Computed values

r2SCAN+rVV10 run on antiperovskite Ba3SnO (Pm-3m), dilute Co solute (remark: it replaces Sn; with a chemical potential of -2.71 eV for the replaced atom) finished: solution energy E_sol (elemental solute reference) = 1.76 eV
r2SCAN+rVV10 run on NaTl2In3Br6 (C2/m) finished: electron effective mass = 0.37 m_0
r2SCAN run on Pd8In2Se (Immm) finished: Pd 4d contribution to N(E_F) in states per eV per Pd atom = 0.34, In 5s contribution to N(E_F) in states per eV per In atom = 0.081, In 5p contribution to N(E_F) in states per eV per In atom = 0.29, Se 4p contribution to N(E_F) in states per eV per Se atom = 0.56
r2SCAN+rVV10 run on orthorhombic BiInO3(010) on top of tetragonal CuInSe2(110) finished: W_sep = 1.07 J m⁻², shortest nearest-neighbour distance across the interface = 2.04 Å, interface dipole Δ = -0.861 eV
r2SCAN+rVV10 run on KBaAuS2 (P2/c) finished: hole band mass in a direction inclined at 6° to [100] = 0.80 m_0, m_h* along b = 1.6 m_0, m_h* (6° from c*) = 3.7 m_0
r2SCAN+U run on PrCrTeO6 (P-31c), at 600 K finished: median mean free path of heat-carrying phonons = 9.8 nm, median phonon group velocity (heat-carrying modes) = 2.7 km s⁻¹, median phonon scattering time for heat-carrying modes = 4.0 ps
r2SCAN+rVV10 run on Na2Ga2Te3Se (C2) finished: mean Bader basin volume V_Bader of Na = 11.1 Å^3, mean Bader basin volume V_Bader of Ga = 16.8 Å^3, mean Bader basin volume V_Bader of Te = 50.2 Å^3, mean Bader basin volume V_Bader of Se = 40.7 Å^3
r2SCAN run on ordered InAs0.375Sb0.625 (Cm) finished: computed E_g = 0.00 eV
r2SCAN run on Zr2Zn7 (R-3m) finished: N(E_F) = 0.49 per eV per atom
r2SCAN run on HfTiCu4Al2 (P4/mmm) finished: real part of the relative permittivity at 633 nm = -0.87, imaginary part of the dielectric function at 633 nm = 14
r2SCAN with HSE06's shift run on amorphous Si34Ge33Se33 (remark: a learned potential made the glass; this method failed a lab check: Tauc gap, between like materials) finished: computed Tauc bandgap E_g = 1.119 eV
r2SCAN+rVV10 run on Mo(110)/MoSi-ended Mo3Si(001) (A15 structure) interface finished: W_sep = 4.81 J m⁻², metal–substrate work of adhesion W_a (not exceeding 2σ_metal) = 4.81 J m⁻², equilibrium wetting angle θ_eq = 65 degrees, interfacial distance = 2.15 Å
r2SCAN run on MgPd2Zn2 (P4/mbm) finished: unscreened Drude plasma frequency ħω_p = 6.24 eV, minimum unscreened plasma energy over polarizations = 5.45 eV, first (lowest) plasmon energy = 13.94 eV, Q_LSP (−ε′/ε″) at 633 nm = 0.87, total solar absorptance of an opaque surface = 33 %
r2SCAN+U run on double perovskite La2NiTiO6 finished: distance to the convex hull = 0.0 meV atom⁻¹, D_calc = 6.55 g/cm3
r2SCAN run on LaYIr2Ga4 (Amm2) finished: interband ε_2 at 3 eV = 16, interband ε_2 at 5 eV = 8.8
r2SCAN run on ordered Hf0.25Zr0.75Pd3 (P4/mmm) finished: mean Bader effective charge Q_B of Hf = 1.85 e, mean Bader effective charge Q_B of Zr = 1.81 e, mean Bader effective charge Q_B of Pd = -0.61 e